First-principles data

Within r2SCAN+rVV10, P6_3/mmc MoTe2(0001) with a Pm-3m NbRh3(111) overlayer (remark: this method failed a lab check: work of separation) is found to have a work of separation W_sep of 1.65 J/m2.
triclinic V6ZnGa2 (P-1, No. 2) was studied in r2SCAN, where its elastic constant C24 equals 9.8 GPa, its elastic constant C25 equals 19.8 GPa, its elastic constant C26 equals -8.5 GPa, its elastic constant C34 equals -5.1 GPa, its elastic constant C35 equals -20.5 GPa and its elastic constant C36 equals 16.4 GPa.
Mn3B4 (Immm) was studied in r2SCAN, where its mean on-site interatomic force constant (IFC) for Mn equals 236 N/m and its mean on-site interatomic force constant (IFC) for B equals 250 N/m.
Within r2SCAN, rhombohedral YZr4S8 (R-3m, No. 166) is found to have a bare plasma frequency ω_pl of 3.38 eV, a square root of the mean-square Fermi velocity of 5.71 ×10⁵ m/s, a bulk resistivity × electron mean free path of 25.3 ×10⁻¹⁶ Ω m², a minimum plasma energy ħω_p of 1.91 eV, a max. plasma freq. of 3.91 eV and a ρλ along the most favorable axis of 18.8 ×10⁻¹⁶ Ω m².
τ-Ti3Co20B6 was studied in r2SCAN (remark: metallic, and in good metals electrons carry most of the heat), where its Pugh ratio (K/G) equals 1.97, its speed of sound (longitudinal) equals 7.04 km s⁻¹, its shear sound velocity equals 3.87 km s⁻¹, its Debye sound velocity v_D equals 4.32 km s⁻¹, its T_Debye equals 599 K and its minimum lattice thermal conductivity equals 1.8 W/(m K).
P-4m2 CdZnTe2(100) [zincblende (110)] deposited on Fddd RuAl2(111) was studied in r2SCAN+rVV10 with HSE06 band edges, where its valence band offset ΔE_v (positive if lower in RuAl2) equals -1.07 eV and its conduction band offset ΔE_c (positive if lower in RuAl2) equals -0.133 eV.
Within r2SCAN + SOC, electrons in Nb3TeI7 (P3m1) (remark: The undoped crystal's own electrons and holes change the coefficient by 10 μV/K or more up to 10¹⁸ per cm³ at 600 K and up to 10¹⁹ at 900 K, and the second set's often at heavier doping and lower temperature too. Those values hang on the gap, and on giving electrons and holes the same relaxation time. r2SCAN usually makes a gap too narrow. HSE06 gives these bands a gap of 1.08 eV) is found to have a Seebeck coefficient (1e+18 cm⁻³ doping, 300 K) of -529 uV/K, a Seebeck coefficient (1e+19 cm⁻³ doping, 300 K) of -334 uV/K, a Seebeck coefficient (1e+20 cm⁻³ doping, 300 K) of -166 uV/K and a Seebeck coefficient (1e+21 cm⁻³ doping, 300 K) of -55 uV/K.
Within r2SCAN+rVV10, NaCuCl4 (P21/c) is found to have a ΔE_f of -1.10 eV/atom.
Within r2SCAN, the (101) surface of Fe3Co4Ge (P4/mmm) (ending in half a plane of FeGe over 2 Co) is found to have a workfunction of 4.39 eV.
Within r2SCAN, monoclinic CsLiF2 (C2/c, No. 15) is found to have a high-frequency relative permittivity of 2.21, an ionic dielectric constant of 5.71, a RI of 1.49, a birefringence of 0.005, an optical reflectivity at photon energies below E_g of 0.038 and an electronic part of the polarisability (α_el) of 4.85 Å³ per formula unit.
Within r2SCAN, MgV2Se4 (C2/m) is found to have a density of states effective mass for electrons of 6.4 m_e, an effective density of states at the conduction band edge at 300 K of 4.1e+20 cm⁻³, an energy separation to the next conduction band of the same spin of 0.06 eV, an energy separation to the opposite-spin conduction band minimum of 0.62 eV, a valence-band hole effective mass of 1.9 m_e and a density of states effective mass of holes of 2.0 m_e.
Within HSE06 + SOC, p-type transport in β-zinc pyrophosphate (C2/m, No. 12) is found to have a Seebeck coefficient (1e+18 cm⁻³ doping, 300 K) of 564 uV/K, a Seebeck coefficient (1e+19 cm⁻³ doping, 300 K) of 367 uV/K, a Seebeck coefficient (1e+20 cm⁻³ doping, 300 K) of 178 uV/K and a Seebeck coefficient (1e+21 cm⁻³ doping, 300 K) of 49 uV/K.
An antimony dopant on a selenium site in orthorhombic PtSnSe (Pca2_1, No. 29) (defect formation energy minimized over growth conditions) was studied in r2SCAN with HSE06 band edges, where its defect formation energy E^f for a mid-gap Fermi level equals 0.79 eV.
hexagonal Sc2TiZn6 (P6/mmm, No. 191) was studied in r2SCAN, where its mean Bader charge on scandium atoms equals 1.49 e, its mean Bader charge on titanium atoms equals 1.23 e and its mean Bader charge on zinc atoms equals -0.70 e.
tetragonal Na5Pr4Si4O16F (I-4, No. 82) was studied in r2SCAN, where its highest LO frequency of the IR-active modes equals 1028 cm-1.
CaCu3Mn2Ru2O12 (C2/m) was studied in r2SCAN+U, where its magnetization M equals 0.25 μ_B/atom.